Simulation summary

1. In3O4 (Fd-3m): r2SCAN, from the optical spectrum Drude plasma energy ħω_p 3.07 eV